Computed values

r²SCAN+U gives La$_3$NiAl$_2$O$_9$ [P321] a site moments (Ni) of 1.16 μB.